Computed values

compound & space group & method & result \\
\hline
monoclinic Cu₂GeSe₃ & Cc & SevenNet-l3i5 (machine-learned potential) & volume of the unit cell 534.1 Å³; number of formula units Z 4; volume per atom 22.26 Å³ \\
cubic Sr₂TiGeO₆ & Fm3̄m & HISS & volume of the unit cell 447.1 Å³; number of formula units Z 4; volume per atom 11.18 Å³ \\
monoclinic barium palladium gold silicide Ba₂Pd₆AuSi & C2/m & DFT (r2SCAN) & volume of the unit cell (20 atoms) 436.0 Å³; volume per atom 21.80 Å³ \\
hexagonal lithium arsenide Li₃As & P6₃/mmc & DFT (PBE) & volume of the unit cell (Z = 2) 128.5 Å³; volume per atom 16.06 Å³ \\
cubic intermetallic Ni₃CuAl₄ & Im3̄m & DFT (PBE) & volume of the unit cell 197.8 Å³; number of atoms in the cell 16 \\
orthorhombic Si₅C₃Ge₂ & Imm2 & DFT (PBE) & volume of the unit cell (Z = 2) 273.0 Å³ \\
monoclinic SrLa₂Nb₂WO₁₂ & P2₁/c & DFT (r2SCAN) & volume of the unit cell 1030 Å³; number of atoms in the cell 72 \\
cubic radium yttrium ruthenium oxide Ra₂YRuO₆ & Fm3̄m & DFT (r2SCAN) & volume of the unit cell (Z = 4) 601.2 Å³; volume per atom 15.03 Å³ \\
β-MnS & F4̄3m & r²SCAN+rVV10 & volume of the unit cell (8 atoms) 167.7 Å³; volume per atom 20.96 Å³ \\
orthorhombic sodium yttrium boride NaYB₈ & Cmmm & DFT (r2SCAN) & volume of the unit cell (40 atoms) 406.8 Å³; volume per atom 10.17 Å³ \\
Ir2Cu3Al3 & P-62m & DFT (PBEsol) & volume of the unit cell (Z = 1) 109.3 Å³; volume per atom 13.66 Å³ \\
stannite-type CuZn₂InS₄ & - & DFT (r2SCAN) & volume of the unit cell 325.9 Å³; number of formula units Z 2 \\
monoclinic Ba₂N₂I & C2/c & DFT (PBEsol) & volume of the unit cell (Z = 4) 519.0 Å³ \\
Ga4As3Sb & Cm & PET-OMAD-S (machine-learned potential) & volume of the unit cell 385.4 Å³; number of atoms in the cell 16 \\
AgFeS2 & P63/mmc & MACE-MPA-0 (machine-learned potential) & volume of the unit cell (Z = 2) 136.8 Å³ \\
orthorhombic tin selenide SnSe₃ & Cmcm & rev-vdW-DF2 & volume of the unit cell 391.4 Å³; number of atoms in the cell 16 \\
Heusler NbRu2Ga & Fm-3m & PET-MAD-S 1.6 (machine-learned potential) & volume of the unit cell (Z = 4) 235.7 Å³; volume per atom 14.73 Å³ \\
trigonal MgB₃₆N₃₆ & P3̄m1 & r²SCAN+rVV10 & volume of the unit cell 811.8 Å³; number of atoms in the cell 73; volume per atom 11.12 Å³ \\
tetragonal copper aluminum telluride CuAlTe₂ & P4̄m2 & hybrid DFT (HSE06) & volume of the unit cell (4 atoms) 110.4 Å³ \\
monoclinic Sb₃S₄ & C2/m & vdW-DF-cx & volume of the unit cell (14 atoms) 330.3 Å³ \\
monoclinic ZnPbSn₂S₂Se₂ & P2/m & DFT (PBEsol) & volume of the unit cell 191.0 Å³; number of formula units Z 1; volume per atom 23.88 Å³ \\
orthorhombic BrF₃ & Cmc2₁ & HSE06+D3 & volume of the unit cell 269.0 Å³; number of formula units Z 4 \\
YNb4S8 & P63/mmc & DFT (r2SCAN) & volume of the unit cell 537.9 Å³; number of atoms in the cell 26 \\
CaCu2AgZn2 & P-3m1 & DFT (r2SCAN) & volume of the unit cell 103.8 Å³; number of formula units Z 1 \\